Calculated properties

When a missing O atom in B-type scandium oxide (space group C2/m, #12) (Wyckoff site 4i, x = 0.03, y = 0, z = 0.66) is calculated with DD-RSH-CAM (remark: further charges may be stable), the charge-state transition level (2+/+) referenced to the VBM is 4.43 eV, the charge-state transition level (2+/+) under the CBM is 2.00 eV, the charge-state transition level (+/0) referenced to the VBM is 4.91 eV and the charge-state transition level (+/0) under the CBM is 1.52 eV.
When substitutional Eu on the Li site in Li4Ta3NbO12 (space group R3, #146) (site 3a: 0 0 0) is calculated with r2SCAN with HSE06 band edges (remark: further charges may be stable), the charge-state transition level (3+/2+) referenced to the VBM is 0.75 eV, the charge-state transition level (3+/2+) under the CBM is 4.43 eV, the charge-state transition level (2+/+) referenced to the VBM is 3.34 eV and the charge-state transition level (2+/+) under the CBM is 1.85 eV.
We ran r2SCAN+rVV10 with HSE06 band edges on substitutional As on the Se site in Na3SiSe4 (space group P21/c, #14) (Wyckoff position 4e at (0.48, 0.15, 0.22)) and found that its charge-state transition level (+/0) referenced to the VBM is 0.57 eV, its charge-state transition level (+/0) under the CBM is 2.17 eV, its charge-state transition level (0/-) referenced to the VBM is 1.54 eV and its charge-state transition level (0/-) under the CBM is 1.20 eV.
We ran r2SCAN+rVV10 with HSE06 band edges on substitutional F on the Te site in KAgHfTe2Se (space group P21/m, #11) (Wyckoff position 2e at (0.78, 0.25, 0.06)) and found that its charge-state transition level (+/-) referenced to the VBM is 0.48 eV and its charge-state transition level (+/-) under the CBM is 0.15 eV.
We ran r2SCAN with HSE06 band edges on antisite Ca on the Pt sublattice in Ca2Pt3O8 (space group R-3m, #166) (remark: further charges may be stable) and found that its charge-state transition level (-/2-) referenced to the VBM is 1.51 eV and its charge-state transition level (-/2-) under the CBM is 1.40 eV.
We ran r2SCAN meta-GGA on B in an interstitial position in Y40O60 glass (average over sites) (remark: the same calculation in HSE06 failed its lab check; a learned potential made the glass) and found that its charge-state transition level (3+/2+) referenced to the VBM is 3.30 eV, its charge-state transition level (2+/+) referenced to the VBM is 2.86 eV and its charge-state transition level (3+/+) referenced to the VBM is 3.08 eV.
When substitutional W on the Hf site complexed with substitutional Ca on the Hf site in baddeleyite-type hafnium oxide is calculated with HSE06 hybrid DFT (remark: the host may rearrange around Ca_Hf–W_Hf(+2)), the charge-state transition level (2+/0) referenced to the VBM is 0.75 eV and the charge-state transition level (2+/0) under the CBM is 4.94 eV.
When O on N's site in Zn2VN3 (space group Cmc21) (site 8b at 0.15 0.18 0.39) is calculated with HSE06 hybrid DFT (remark: further charges may be stable), the charge-state transition level (+/0) referenced to the VBM is 1.76 eV and the charge-state transition level (+/0) under the CBM is 0.58 eV.
We ran r2SCAN+rVV10 with HSE06 band edges on substitutional O on the N site in Ba2GaGeN (space group P21/m, #11) (remark: further charges may be stable) and found that its charge-state transition level (+/0) referenced to the VBM is 0.37 eV and its charge-state transition level (+/0) under the CBM is 0.01 eV.
When substitutional N on the O site in Mg3WO6 (space group R-3, #148) (Wyckoff site 18f, x = 0.02, y = 0.19, z = 0.89) is calculated with HSE06 hybrid DFT, the charge-state transition level (3+/2+) referenced to the VBM is 0.76 eV, the charge-state transition level (3+/2+) under the CBM is 4.05 eV, the charge-state transition level (2+/+) referenced to the VBM is 1.81 eV, the charge-state transition level (2+/+) under the CBM is 3.00 eV, the charge-state transition level (+/-) referenced to the VBM is 1.94 eV and the charge-state transition level (+/-) under the CBM is 2.87 eV.
We ran PBE0 on B on Al's site next to C on N's site in wurtzite AlN (space group P63mc) (remark: B_Al–C_N(+3) has rearranged away from the named sites) and found that its charge-state transition level (3+/2+) referenced to the VBM is 1.34 eV.
We ran HSE06 hybrid DFT on substitutional S on the Si site in Si42.86N57.14 glass (at.%) (average over sites) (remark: this method failed its lab check in oxides; a learned potential made the glass) and found that its charge-state transition level (2+/+) referenced to the VBM is 1.16 eV, its charge-state transition level (2+/+) under the CBM is 3.05 eV, its charge-state transition level (+/0) referenced to the VBM is 0.38 eV, its charge-state transition level (+/0) under the CBM is 3.83 eV, its charge-state transition level (0/-) referenced to the VBM is 2.92 eV and its charge-state transition level (0/-) under the CBM is 1.29 eV.
When Al on Zn's site in CdZn3Te4 (space group P-43m) is calculated with HSE06 hybrid DFT, the charge-state transition level (+/0) referenced to the VBM is 2.02 eV and the charge-state transition level (+/0) under the CBM is 0.02 eV.
When a missing O atom in Zr5Ti7O24 (space group Pc, #7) (site 2a: 0.06 0.34 0.33) is calculated with DD-RSH-CAM (remark: further charges may be stable), the charge-state transition level (2+/+) referenced to the VBM is 4.19 eV, the charge-state transition level (2+/+) under the CBM is 1.60 eV, the charge-state transition level (+/0) referenced to the VBM is 4.37 eV and the charge-state transition level (+/0) under the CBM is 1.42 eV.
We ran HSE06 hybrid DFT on substitutional Nb on the Zr site in Ba6SrZr(BO3)6 (space group R-3, #148) and found that its charge-state transition level (+/0) referenced to the VBM is 3.15 eV, its charge-state transition level (+/0) under the CBM is 2.73 eV, its charge-state transition level (0/-) referenced to the VBM is 4.08 eV and its charge-state transition level (0/-) under the CBM is 1.80 eV.
When substitutional I on the Te site in hexagonal gallium telluride is calculated with r2SCAN+rVV10 with HSE06 band edges (remark: further charges may be stable), the charge-state transition level (+/-) referenced to the VBM is 0.69 eV and the charge-state transition level (+/-) under the CBM is 0.21 eV.
We ran PBE0 on N on O's site next to a vacancy of O in alpha-Al2O3 (space group R-3c) (remark: at or just beyond a band edge in HSE06) and found that its charge-state transition level (-/3-) referenced to the VBM is 8.61 eV and its charge-state transition level (-/3-) under the CBM is 0.24 eV.
When antisite Ba on the Y sublattice in BaYAgSe3 (space group Cmcm, #63) is calculated with r2SCAN+rVV10 with HSE06 band edges, the charge-state transition level (0/-) referenced to the VBM is 0.03 eV and the charge-state transition level (0/-) under the CBM is 2.04 eV.
We ran DD-RSH-CAM on a missing Se atom in WMoSe4 (space group Cmm2, #35) (Wyckoff position 4e at (0, 0.12, 0.33)) and found that its charge-state transition level (0/-) referenced to the VBM is 0.84 eV and its charge-state transition level (0/-) under the CBM is 0.65 eV.
We ran HSE06 hybrid DFT on a missing H atom in C16H13ClO2S (space group P-1, #2) and found that its charge-state transition level (+/0) referenced to the VBM is 0.33 eV, its charge-state transition level (+/0) under the CBM is 3.14 eV, its charge-state transition level (0/-) referenced to the VBM is 2.85 eV and its charge-state transition level (0/-) under the CBM is 0.63 eV.
When substitutional Mn on the Cu site in Cu2GaAlSe2S2 (space group C2, #5) (site 2a: 0 0 0) is calculated with r2SCAN with HSE06 band edges, the charge-state transition level (+/0) referenced to the VBM is 2.13 eV and the charge-state transition level (+/0) under the CBM is 0.04 eV.
We ran HSE06 hybrid DFT on Ge on As's site in CsCdAsSe3 (space group P21/c) and found that its charge-state transition level (+/0) referenced to the VBM is 0.98 eV, its charge-state transition level (+/0) under the CBM is 1.85 eV, its charge-state transition level (0/-) referenced to the VBM is 1.21 eV and its charge-state transition level (0/-) under the CBM is 1.62 eV.
When interstitial Li in beta-LiAsSe2 is calculated with HSE06 hybrid DFT, the charge-state transition level (+/0) referenced to the VBM is 1.26 eV and the charge-state transition level (+/0) under the CBM is 0.02 eV.
When antisite K on the Ho sublattice in CsK2Ho(PO4)2 (space group P-3m1, #164) is calculated with r2SCAN with HSE06 band edges (remark: further charges may be stable; 4f levels left out), the charge-state transition level (-/2-) referenced to the VBM is 2.35 eV and the charge-state transition level (-/2-) under the CBM is 4.45 eV.